[HSE06+D3(BJ)] BiCu (#51) (remark: doubtful: it includes the strain energy of another functional's geometry): E_form = 0.0 eV per atom
[r2SCAN+rVV10 shifted to the HSE06 gap] silicon dibromide dichloride (#15): zero-frequency electronic refractive index = 1.73, electronic contribution to the dielectric constant = 2.98, RI at 589 nm = 1.75, birefringence in the long-wavelength limit = 0.062, birefringence at a wavelength of 589 nm = 0.068, Abbe value = 42
[HSEsol] Al₂In₃N₄As (#160), (112̄0) face, film thickness 7.0 Å: computed VBM–CBM gap = 0.9 eV
[r²SCAN] alpha-dicerium trisulfide (#62), 300 K: intragrain lattice thermal conductivity along a for a grain size of 100 nm = 1.5 W/m·K, phonon thermal conductivity in the b direction inside one 100 nm grain = 2.7 W/m·K, κL ∥ c (within one 100 nm grain) = 1.3 W/m·K
[HSE] C19H11NO2RuS (P-1): computed VBM–CBM gap = 3.2 eV
[r²SCAN] Cu₀.₇₅Ag₀.₂₅GaSe₂ (#122), chemically disordered alloy: volume = 23 Å³ per atom
[r2SCAN+rVV10 with HSE06 band edges] HgInAsSe (R3m), Hg vacancy, in the growth that favours it most (remark: further charges may be stable): formation energy for EF in the middle of the band gap = 1.91 eV
[HSE] C₁₇H₁₈ClNO (#2): computed VBM–CBM gap = 4.2 eV
[r²SCAN] Mn3H2 (Cmcm): volume = 9 Å³ per atom
[r²SCAN] Y4PtAsSe2 (P2/m): elastic stiffness constant C44 = 53.4 GPa, elastic stiffness constant C55 = 43.3 GPa, elastic stiffness constant C66 = 42.5 GPa, elastic stiffness constant C15 = -8.8 GPa, elastic stiffness constant C25 = 15.9 GPa, elastic stiffness constant C35 = 1.1 GPa
[r²SCAN] ZnRhRuY₂ (#44): interband part of Im ε(ω) at a photon energy of 3 eV = 19, interband part of Im ε(ω) at a photon energy of 5 eV = 5.9
[r2SCAN+rVV10] ScRb₃Sb₂Se₆ (#12): computed VBM–CBM gap = 1.5 eV
[r²SCAN] Sc3Au2In2 (Cmmm): ωp = 3.51 eV, vF,rms = 4.37 ×10⁵ m/s, electrical resistivity times electron MFP = 18.9 ×10⁻¹⁶ Ω m², min. plasma freq. = 2.43 eV, highest plasma frequency ωp in any direction = 4.02 eV, product of resistivity and electron mean free path along the most favourable axis = 15.0 ×10⁻¹⁶ Ω m²
[r2SCAN+U] mariinskite (beryllium chromite), 600 K: Λ_median of heat-carrying phonons = 49 nm, median group speed of heat-conducting phonon modes = 5.0 km/s, median phonon scattering time for heat-carrying modes = 8.5 ps
[r2SCAN+rVV10] NbTaIrO₇ (#9): maximum local moment m_max = 0.25 μ_B, volume magnetization μ0M = 0.00 T, absolute spin polarisation at the Fermi level = 0.00 %, ferromagnetic stabilization energy relative to the lowest competing magnetic order = -11 meV per magnetic atom
[SevenNet-l3i5 (machine-learned potential)] lutetium digermanate (#12): arithmetic mean of the Voigt and Reuss shear moduli = 51.96 GPa, E_VRH = 138.0 GPa, Voigt-Reuss-Hill Poisson ratio ν_VRH = 0.328, polycrystalline P-wave velocity = 5.520 km/s, polycrystalline transverse sound velocity = 2.795 km/s, θD from the mean sound velocity = 389.1 K
[r²SCAN] Sr₂RbAsI₂ (#59): E_form = -1.6 eV per atom
[r²SCAN] ditungsten nitride (#194), neutral interstitial Xe atom, W-rich limit, 24-atom supercell (remark: doubtful): energy of formation = 18.2 eV
[r²SCAN] ReMgSr₂O₆ (#12): unscreened Drude plasma frequency ħω_p = 1.68 eV, smallest principal value of unscreened ħω_p = 1.45 eV, lowest-energy plasmon = 1.03 eV, spectral width of the transmission window above the plasmon = 2.05 eV, opaque-surface solar absorptance α_sol = 80 %, visible light transmittance of a 10 nm film = 95 %
[r²SCAN] HfRu on amorphous HfO2 (remark: a learned potential made the glass): work function of the metal surface exposed by separating the interface = 3.655 eV, work of separation W_sep without relaxation = 3.403 J/m^2
[r²SCAN] Co₂ZrHf₃ (#26): mean imaginary dielectric constant ε₂ due to interband transitions at wavelengths of 800 to 2500 nm = 29
[r²SCAN] disodium peroxide (#189): electron Fröhlich parameter αe = 3.51, electron polaron binding energy = 181 meV, polaronic electron mass = 1.8 m0, hole Fröhlich coupling constant = 7.01, average longitudinal optical (LO) phonon energy = 49 meV
[r²SCAN] V₂Sr₃O₃S₄ (#173): valence band effective density of states Nv at 300 K = 4.1e+20 per cm³, valence-band separation Ev1 − Ev2 within the VBM spin channel = 0.00 eV, separation of the valence-band edges of the two spin channels = 0.78 eV
[r²SCAN] GaPt₄Sr₂As₃ (#115): DOS at EF with SOC = 0.51 per eV per atom